Computed values

HfO<sub>2</sub>(001) (P4<sub>2</sub>/nmc)/HfZrO<sub>4</sub>(001) (P2<sub>1</sub>) [ferroelectric hafnia (100)] interface
functional: r²SCAN+rVV10 with HSE06 band edges
VBO (HfO<sub>2</sub> − HfZrO<sub>4</sub>): -0.279 eV
CBO (HfO<sub>2</sub> − HfZrO<sub>4</sub>): 0.306 eV

Ia-3 Gd2O3(110) on Pa-3 ZnSe2(110)
functional: r²SCAN+rVV10 with HSE06 band edges
remark: 4f levels left out
VBO (Gd<sub>2</sub>O<sub>3</sub> − ZnSe<sub>2</sub>): -1.74 eV
CBO (Gd<sub>2</sub>O<sub>3</sub> − ZnSe<sub>2</sub>): 2.00 eV